Computed values

We ran r²SCAN on K2ReI4Cl2 [I4/mmm] (remark: another spin order may be lower) and found that its net magnetic moment per formula unit is 3.00 μB.